First-principles data

Formula & Space group & Case & Functional & Remark & Result \\
\hline
La2MgN2I2 & I4/mmm & - & r2SCAN+rVV10 & - & I 5p orbital occupancy per atom 5.3; occupied I 5p band center relative to the valence band maximum -3.73 eV \\
Ti$_{8}$Al$_{4}$CN$_{3}$ (10$\bar{1}$0) & P$\bar{3}$m1 & top layer 2 Al (out of Ti$_{4}$Al$_{2}$), then 4 Ti (out of Ti$_{4}$Al$_{2}$) and CN$_{3}$ & DFT (r2SCAN) & - & work function φ 4.0 eV \\
Ag$_{2}$NiPbO$_{4}$ & P2/m & keeping the Na$_{2}$NiPbO$_{4}$ lattice & DFT-PBEsol & - & magnetic moment 0.2 Bohr magnetons per atom \\
Ti$_{2}$TaMo$_{2}$ & R$\bar{3}$m & - & r2SCAN+rVV10 & - & density 9.56 g/cm3; formation energy ΔE$_{cp}$ relative to the most competing phases -4 meV per atom; cohesive energy per atom 6.17 eV per atom; D(E$_{F}$) 1.11 per eV per atom \\
KLi$_{2}$Sb$_{3}$S$_{6}$ & C2/m & - & r2SCAN shifted to the HSE06 gap & - & refractive index at 589 nm for light polarized at 28° to a 2.99; refractive index n along [010] at λ = 589 nm 3.49; refractive index at 39° from [001] at a wavelength of 589 nm 3.64 \\
ordered LaPtSb$_{0.5}$P$_{0.5}$ & P3m1 & neutral Sb-on-P antisite defect, calculated in a cell of 24 atoms & r2SCAN+SOC & - & mean density of states in a window of roughly ±0.4 eV centred on E$_{F}$ 0.344 states/eV per atom \\
Y2NiSi3 & Fmmm & - & DFT (r2SCAN) & - & average interband ε₂ between 800 and 2500 nm 18 \\
NaGaTe2 & R-3m & - & r2SCAN+rVV10 & - & magnetic moment 0.0 Bohr magnetons per atom \\
YAuS$_{2}$ & C2/c & - & r2SCAN+rVV10 & - & CBM effective mass 0.37 mₑ \\
WCo5Al4 & P4/mmm & - & DFT (r2SCAN) & - & W 5d contribution to N(E$_{F}$) in states per eV per W atom 0.53; Co 3d contribution to N(E$_{F}$) in states per eV per Co atom 0.27; Al 3p contribution to N(E$_{F}$) in states per eV per Al atom 0.077 \\
3R-CuScO$_{2}$ & - & substitutional Co impurity at the Sc site & r2SCAN with HSE06 band edges & - & (0/-) thermodynamic transition level above the valence band edge 1.19 eV; (0/-) thermodynamic transition level below the conduction band edge 2.41 eV; (-/2-) thermodynamic transition level above the valence band edge 3.28 eV; (-/2-) thermodynamic transition level below the conduction band edge 0.32 eV \\
Bi$_{2}$MgTe$_{4}$ & R$\bar{3}$m & - & r2SCAN+rVV10 and r2SCAN & - & band center of the strongest IR absorption 171 1/cm; intensity of the strongest IR band 1022 km/mol; summed IR intensity ΣI_IR 3575 km/mol; wavenumber of the highest-lying longitudinal polar phonon 237 1/cm \\
Ba$_{2}$SrS$_{3}$ & P$\bar{3}$m1 & calculated at 300 K & r2SCAN+rVV10 & - & frequency at 50% cumulative lattice thermal conductivity 42 1/cm; frequency at 90% cumulative lattice thermal conductivity 105 1/cm \\
Y2SiO5 & P21/c & Al on Si's site & r2SCAN with HSE06 band edges & further charges may be stable & ZPL of the conduction-band-to-defect transition (initial charge state 0) 5.26 eV; Franck–Condon shift for electron capture at charge 0 1.19 eV; average phonon energy for electron capture in charge state 0 68 meV; lower bound to the Huang-Rhys S factor for electron capture at a centre in charge state 0 17.5; classical ΔE$_{b}$ for nonradiative electron capture at charge 0 3.48 eV; PL peak position for radiative electron capture by the 0 charge state 4.07 eV \\
CsBe$_{2}$MnCl$_{8}$ & P$\bar{1}$ & - & r2SCAN+U+rVV10 & - & Mn local moment 3.90 μ_B \\
wurtzite AlN & P63mc & Zn on Al's site next to Zr on Al's site & hybrid DFT (HSE06) & - & (+/0) thermodynamic transition level above the valence band edge 0.42 eV; (+/0) thermodynamic transition level below the conduction band edge 5.18 eV; (0/-) thermodynamic transition level above the valence band edge 5.04 eV; (0/-) thermodynamic transition level below the conduction band edge 0.56 eV \\
baddeleyite (ZrO$_{2}$) & - & substitutional Sc impurity at the Zr site next to a substitutional Y impurity at the Zr site & PBE0 & the host may rearrange around Sc_Zr–Y_Zr(0) & E$_{b}$ ($\mathrm{Sc_{Zr}}^{0}$ + $\mathrm{Y_{Zr}}^{0}$ → ($\mathrm{Sc_{Zr}}$–$\mathrm{Y_{Zr}}$)$^{0}$, positive means attraction) 1.36 eV \\
Pd$_{5}$Ag$_{4}$Zn & P4/mmm & - & DFT (r2SCAN) & - & volume-specific absorption cross-section σ$_{abs}$/V of a small sphere in H₂O (400–700 nm) 22 μm²/μm³; volume-specific absorption cross-section σ$_{abs}$/V of a small sphere in H₂O (700–1350 nm) 6.4 μm²/μm³ \\
MgTlO6Br & P-31c & - & DFT (r2SCAN) & - & theoretical band gap 0.2 eV \\
Ni$_{2}$Si/O-terminated diamond (111) Schottky junction & - & - & r2SCAN with HSE06 band edges & this method failed its lab check & electron barrier height 2.77 eV; hole barrier height 2.52 eV \\
UGeMoO$_{6}$ & P4$_{2}$nm & - & r2SCAN+U & - & magnetization 0.43 T \\
CaZn$_{2}$SiGe & Cmcm & - & PET-MAD-S 1.6 (machine-learned potential) & - & volume 19 A^3/atom \\
C$_{6}$H$_{9}$CdCl$_{2}$N$_{3}$S & P$\bar{1}$ & - & r2SCAN+rVV10 & - & effective electron mass at 15° to the [1$\bar{1}$1] direction 4.6 mₑ; effective electron mass at 24° to the [011] direction 7.6 mₑ; m$_{e}$* at 20° from a 28 mₑ \\
K2CeBr4Cl2 & C2/m & - & r2SCAN+rVV10 & - & shortest Ce–Cl distance 2.61 angstrom; shortest Ce–Br distance 2.78 angstrom; shortest K–Cl distance 3.11 angstrom \\